Task: estimate the DFT-HSE06 result for CuBe2GaS4 (I-42m).
Answer: electronic permittivity 5.58, refractive index 2.36, birefringence 0.019, reflectance below the gap 0.164 and electronic polarisability 19.0 Å³ per formula unit